Computed values

Formula & Space group & Case & Theory & Remark & Result \\
\hline
CoPd$_{12}$Au$_{3}$ & P4/mmm & - & r²SCAN & - & volume per atom 15.2 Å³/atom \\
Mn$_{3}$CoSi$_{4}$ & R3 & - & r²SCAN & - & net magnetization 0.78 μB per atom \\
NbMo$_{5}$Ir$_{2}$ & P-4m2 & - & MACE-MPA-0 (machine-learned potential) & - & lowest optical phonon frequency at Γ (imaginary shown as negative) 57.23 cm⁻¹ \\
MnPd$_{3}$Ga & C2/c & - & r²SCAN & - & C11 243 GPa; C12 136 GPa; C13 86.8 GPa; C22 196 GPa; C23 129 GPa; C33 252 GPa \\
Au3Ga & R3 & - & optB88-vdW & - & near-Fermi-level density of states (DOS, window half-width ≈ 0.4 eV) 0.234 states/eV per atom \\
HfW$_{2}$TiSi$_{4}$ & Pm & - & GGA-PBEsol & - & near-Fermi-level density of states (DOS, window half-width ≈ 0.4 eV) 0.452 states/eV per atom \\
MgHg$_{2}$Te$_{3}$ & Cmc2$_{1}$ & - & HSE & - & lowest optical phonon frequency at Γ (imaginary shown as negative) 23.14 cm⁻¹ \\
Sc$_{3}$MgCo$_{8}$ & R3m & - & r²SCAN & - & log-log slope of magnetic moment versus volume 0.99; modulus of hydrostatic compression 131 GPa \\
Bi$_{6}$Ti$_{3}$TeO$_{18}$ & P1 & tin dopant on a bismuth site (Sn$_{\mathrm{Bi}}$), site 1a at 0 0 0 & r²SCAN with HSE06 band edges & - & luminescence band width at 300 K for capture of a hole by the defect with charge -1 0.58 eV \\
a-O$_{0.6}$In$_{0.4}$ & - & yttrium dopant on an indium site (Y$_{\mathrm{In}}$), mean over sites, Fermi level at the valence band's top, against hcp Y and tetragonal In & r²SCAN & the same calculation in HSE06 failed its lab check; a learned potential made the glass & ΔH$_{f}$ of the defect, charge state +1 -4.99 eV; ΔH$_{f}$ of the defect, charge state 0 -4.92 eV \\
a-B–N–H (60 at.% B, 34 at.% N and 6 at.% H, mass density 2.889 g cm⁻³) & - & - & r²SCAN & a learned potential made the glass & dielectric constant κ (static) 10.208 \\
Ga-1212 Sr$_{2}$EuCu$_{2}$GaO$_{7}$ & - & - & r²SCAN+U & - & average atomic basin volume of strontium from Bader analysis 16.4 Å3; average atomic basin volume of europium from Bader analysis 14.2 Å3; average atomic basin volume of copper from Bader analysis 9.8 Å3; average atomic basin volume of gallium from Bader analysis 9.6 Å3; average atomic basin volume of oxygen from Bader analysis 13.5 Å3 \\
Cs$_{2}$ScV$_{3}$F$_{12}$ & R-3m & - & r²SCAN with spin–orbit coupling & - & magnetic anisotropy energy density -0.22 MJ/m³; MAE -0.14 meV per magnetic atom; spin contribution to the magnetization 0.31 T \\
IrO$_{2}$(110)/ML WS$_{2}$ & - & - & r²SCAN+rVV10 & - & unrelaxed work of separation W$_{sep}$ 0.577 J/m^2; interfacial separation d$_{int}$ 2.148 Å; contact work function 6.014 eV; vacuum level with the sheet relative to that without it -0.663 eV \\
CaMn$_{6}$P$_{4}$ & P-6m2 & - & r²SCAN & - & imaginary part of the interband dielectric function at 0.5 eV 37; imaginary part of the interband dielectric function at 0.75 eV 28; imaginary part of the interband dielectric function at 1 eV 23; imaginary part of the interband dielectric function at 1.25 eV 24; imaginary part of the interband dielectric function at 1.5 eV 19; imaginary part of the interband dielectric function at 2 eV 16 \\
Cd$_{2}$NiO$_{4}$ & C2/m & temperature: 600, bands: hse06, carriers: holes, doping: 19 & AMSET without the carriers' screening of phonons (r²SCAN's bands fitted to HSE06's, with spin-orbit coupling) & - & AMSET-calculated hole mobility μ$_{h}$ at 600 K 1 cm²/Vs; AMSET hole mobility along the second-best axis at 600 K 1 cm²/Vs; fraction of hole scattering due to polar phonons in the pure crystal at 600 K 91 %; 1/τ$_{POP}$ (holes, pure crystal, 600 K) 405.6 per ps; AMSET-calculated mobility at 600 K for a hole concentration of 10¹⁹ cm⁻³ 1 cm²/Vs; p-type conductivity at p = 10¹⁹ cm⁻³ and 600 K (AMSET) 2 S/cm \\
ZnSn$_{0.75}$Ge$_{0.25}$P$_{2}$ & I-42d & randomly substituted solid solution & r²SCAN & - & formation energy from the elements -0.27 eV per atom \\
PbTiO3 & R-3 & - & HSE & - & calculated band gap E$_{g}$ 3.16 eV \\
LaHfNbN3 & P21/m & - & r²SCAN & - & DOS at E$_{F}$ with SOC 0.31 per eV per atom; binding energy per atom relative to free atoms (SOC included) 6.70 eV per atom \\
La(N$_{3}$)F$_{2}$ & P2$_{1}$/m & - & r²SCANh & - & high-frequency dielectric constant ε$_{∞}$ 2.64; minimum optical phonon frequency at q = 0 100 cm⁻¹; frequency of the highest optical mode at the Γ point (LO–TO splitting included) 2329 cm⁻¹ \\
TiGa$_{3}$(112) [I4/mmm]/SiC(110) [F-43m] interface & - & - & r²SCAN+rVV10 & this method failed a lab check: work of separation & W$_{sep}$ 2.55 J/m^2 \\
NiRh2Pt5 & Fmmm & - & r²SCAN & - & K$_{0}$ 243 GPa \\
Ba$_{2}$ZnUTe$_{5}$ & Cmc2$_{1}$ & - & r²SCAN+rVV10 & - & size of the spin moment per uranium atom with spin-orbit interaction included 2.02 μ_B \\
film of TaB$_{2}$(0001) [P6/mmm] on ZnSe(110) [F-43m] & - & - & r²SCAN+rVV10 with HSE06 band edges & this method failed a lab check: a barrier's change between two metals on one substrate & E$_{c}$ − E$_{F}$ at the interface 0.22 eV; E$_{F}$ − E$_{v}$ at the interface 2.12 eV \\